Simulation summary

- DyAuSn [P6₃mc]: r²SCAN (remark: 4f levels left out) energy above the ground-state hull 58 meV per atom, density of states at the Fermi level 0.12 per eV per atom, unenhanced Sommerfeld coefficient γ 0.84 mJ/(mol K²), crystallographic density D_x 11.33 g/cm3, SOC-corrected formation energy -0.919 eV per atom
- Sc3VNi12 [P4/mmm]: r²SCAN energy above the ground-state hull 20 meV per atom, cohesion energy 4.87 eV per atom, density of states at the Fermi level 0.46 per eV per atom, unenhanced Sommerfeld coefficient γ 17.4 mJ/(mol K²), crystallographic density D_x 7.72 g/cm3
- ZrPtZn₁₁ [C2/m]: r²SCAN energy above the ground-state hull 23 meV per atom, cohesion energy 2.37 eV per atom, density of states at the Fermi level 0.28 per eV per atom, unenhanced Sommerfeld coefficient γ 8.5 mJ/(mol K²), crystallographic density D_x 8.70 g/cm3, SOC-corrected formation energy -0.249 eV per atom
- TiBi₂ [I4/mcm]: PBEsol+DMFT electronic specific heat coefficient C_el/T 4.215 mJ/(mol K²)
- GdPdP [P6₃/mmc]: r²SCAN energy above the ground-state hull 0.0 meV per atom, cohesion energy 5.19 eV per atom, density of states at the Fermi level 0.28 per eV per atom, unenhanced Sommerfeld coefficient γ 1.95 mJ/(mol K²), crystallographic density D_x 8.50 g/cm3
- Cr₃Pd₁₂Au [P4/mmm]: r²SCAN energy above the ground-state hull 1 meV per atom, cohesion energy 4.08 eV per atom, density of states at the Fermi level 1.36 per eV per atom, unenhanced Sommerfeld coefficient γ 51.4 mJ/(mol K²), crystallographic density D_x 11.32 g/cm3, SOC-corrected formation energy -0.138 eV per atom
- Mg₂Zn₁₁ [Pm-3]: r²SCAN energy above the ground-state hull 0.0 meV per atom, cohesion energy 1.59 eV per atom, density of states at the Fermi level 0.20 per eV per atom, unenhanced Sommerfeld coefficient γ 6.2 mJ/(mol K²), crystallographic density D_x 6.46 g/cm3
- PtAl-based alloy with site fractions of 1/12 Co on the Pt sublattice and 6/12 Ga on the Al sublattice: r²SCAN volume change relative to the constituent elements -10.2 %, Δ_fH -0.845 eV/atom, energy above competing phases 0.015 eV/atom